Simulation summary

Crystal  Symmetry  Method  Result
trigonal CdP2O6  P-31m, trigonal  PET-MAD-S 1.6 (machine-learned potential)  volume of the conventional unit cell (Z = 1) 87.45 Å³
tetragonal CeFeSi  P4/nmm, tetragonal  PET-OMat-S (machine-learned potential)  volume of the conventional unit cell (Z = 2) 108.5 Å³; volume per atom 18.08 Å³
monoclinic Zn2SnGeN4  Pc, monoclinic  PBE  volume of the conventional unit cell (16 atoms) 204.6 Å³; volume per atom 12.79 Å³
CaPbSn2Te3S  C2/m  r2SCAN  volume of the conventional unit cell (Z = 4) 1009 Å³; volume per atom 31.53 Å³
orthorhombic CuGeSSe  Pmn21, orthorhombic  rev-vdW-DF2  volume of the conventional unit cell 170.1 Å³; number of formula units Z 2; volume per atom 21.26 Å³
tetragonal Cr2MoAu12  I4/m, tetragonal  r2SCAN  volume of the conventional unit cell (30 atoms) 515.2 Å³
triclinic Li2Mn5O10  P-1, triclinic  r2SCAN+U  volume of the conventional unit cell 174.9 Å³; number of atoms in the cell 17; volume per atom 10.29 Å³
rhombohedral CdGeP2  R3m, rhombohedral  PBEsol  volume of the conventional unit cell (hexagonal axes) 273.0 Å³; number of atoms in the cell 12
cubic ScHO  F-43m, cubic  HSE06  volume of the conventional unit cell 116.6 Å³; number of atoms in the cell 12
tetragonal Ce3Ru2B2N3  I4/mmm, tetragonal  r2SCAN+rVV10  volume of the conventional unit cell 278.6 Å³; number of atoms in the cell 20
rhombohedral CuHfNSe  R-3m, rhombohedral  HSE06  volume of the conventional unit cell (hexagonal axes) 364.8 Å³; number of formula units Z 6
hexagonal Ti3Co3SiGe2  P-6, hexagonal  PET-OMat-S (machine-learned potential)  volume of the conventional unit cell (Z = 1) 121.7 Å³
MgYCu2  P63/mmc  MS-B86bl  volume of the conventional unit cell 149.7 Å³; number of formula units Z 2
HfZrNi8As4  Cmmm  MACE-MPA-0 (machine-learned potential)  volume of the conventional unit cell 379.0 Å³; number of atoms in the cell 28
trigonal Li3AcSb2  P-3m1, trigonal  PBEsol  volume of the conventional unit cell (6 atoms) 142.2 Å³; volume per atom 23.70 Å³
triclinic VSb2Se7  P-1, triclinic  r2SCAN+rVV10  volume of the conventional unit cell (60 atoms) 1594 Å³
cubic Ti4C3N  Pm-3m, cubic  OFR2  volume of the conventional unit cell 78.96 Å³; number of formula units Z 1; volume per atom 9.870 Å³
3R-WS2  -  PBE+D3(BJ)  volume of the conventional unit cell (hexagonal axes) 156.3 Å³; number of atoms in the cell 9; volume per atom 17.36 Å³
trigonal Pd2Ni  P-3m1, trigonal  PET-OMat-S (machine-learned potential)  volume of the conventional unit cell (Z = 1) 41.91 Å³
Fe3Co3Mg2C2  P4mm  PET-OMat-S (machine-learned potential)  volume of the conventional unit cell 109.0 Å³; number of atoms in the cell 10
orthorhombic NiCoIrSi6  Imm2, orthorhombic  PBE  volume of the conventional unit cell (18 atoms) 252.8 Å³
cubic Ca6TaO8  Fm-3m, cubic  r2SCAN  volume of the conventional unit cell (60 atoms) 852.6 Å³; volume per atom 14.21 Å³
trigonal CdPbSe2  P3m1, trigonal  PET-OMat-S (machine-learned potential)  volume of the conventional unit cell 139.7 Å³; number of atoms in the cell 4; volume per atom 34.91 Å³
trigonal YLuAl2O6  P-3m1, trigonal  HSE06  volume of the conventional unit cell 115.4 Å³; number of atoms in the cell 10